{"formula": "strontium cobaltate", "sg": "R-3m", "xc": "r2SCAN+U", "ħω_p (intraband, unscreened) [eV]": 3.58, "first (lowest) plasmon energy [eV]": 3.72, "width of the transparent region above the plasmon frequency [eV]": 0.00, "−ε1/ε2 at 633 nm": 0.40, "solar-weighted absorptance of an optically thick sample [%]": 49, "luminous transmittance T_lum for a 10 nm thin film [%]": 51}
{"formula": "CdPtF6", "sg": "R-3", "case": "electrons in the conduction band", "xc": "HSE06 + SOC", "maximum S²σ/τ at 300 K [×10¹⁰ W/(m K² s)]": 19, "maximum S²σ/τ at 600 K [×10¹⁰ W/(m K² s)]": 36, "maximum S²σ/τ at 900 K [×10¹⁰ W/(m K² s)]": 42}
{"formula": "La4Pd12Si", "sg": "Im-3m", "xc": "r²SCAN", "volume-normalised absorption cross-section of a small spherical particle in water over 400–700 nm [μm²/μm³]": 11, "volume-normalised absorption cross-section of a small spherical particle in water over 700–1350 nm [μm²/μm³]": 6.2}
{"formula": "zirconium(IV) molybdate", "sg": "C2/m", "case": "Zr 3d5/2", "xc": "HSE", "core-level binding energy referenced to the VBM [eV]": 178.09}
{"formula": "icosahedral boron arsenide (B6As)", "xc": "optB88-vdW", "ΔEf [eV atom⁻¹]": -0.17}
{"formula": "Sc4ZrO4", "sg": "I4/m", "xc": "r²SCAN", "phonon-limited in-plane resistivity ρab at 300 K [μΩ·cm]": 46.52, "phonon-limited electrical resistivity ρc at 300 K [μΩ·cm]": 79.10, "λep": 0.757, "electron mean free path at 300 K [nm]": 2.731}
{"formula": "LaZnSn", "sg": "P-6m2", "xc": "r²SCAN", "free-carrier plasma frequency [eV]": 2.41, "RMS Fermi velocity [×10⁵ m/s]": 2.94, "figure of merit ρ0λ [×10⁻¹⁶ Ω m²]": 28.9, "lowest free-carrier plasma energy [eV]": 1.28, "maximum Drude plasma frequency [eV]": 2.81, "ρλ along the most favorable axis [×10⁻¹⁶ Ω m²]": 21.4}
{"formula": "chalcopyrite cadmium germanium diarsenide", "expt.": "density = 5.6 g/cm³ (chalcopyrite, 298 K, crystalline)", "xc": "r2SCAN+rVV10", "mass per unit volume [g/cc]": 5.58, "E_compound − E_competing phases [meV atom⁻¹]": -15, "cohesive energy per atom [eV atom⁻¹]": 3.01}
{"formula": "Sr3PtSn3", "sg": "C2/m", "xc": "r²SCAN", "volume per atom [Å3/atom]": 30.3}
{"formula": "EuAgBi", "sg": "P6_3/mmc", "xc": "r2SCAN+rVV10", "magnitude of the Eu spin magnetic moment with spin-orbit coupling [μB]": 6.89, "net spin magnetisation including spin-orbit coupling [μB per formula unit]": 7.01}
{"formula": "K2In3GaI6", "sg": "C2/m", "xc": "r2SCAN+rVV10", "ΔEf [eV atom⁻¹]": -0.83}
{"formula": "CaNi3(CO3)4", "sg": "R32", "xc": "r2SCAN+U", "Ca-projected ⟨ωph⟩ [1/cm]": 208, "Ni-projected ⟨ωph⟩ [1/cm]": 218, "C-projected ⟨ωph⟩ [1/cm]": 1018, "O-projected ⟨ωph⟩ [1/cm]": 537}